AlBN2 [R3m], [0001] axis strained uniaxially by -0.5%
functional: DFT-PBEsol
remark: doubtful
lattice thermal conductivity κ_L along c at room temperature: 39.47 W m-1 K-1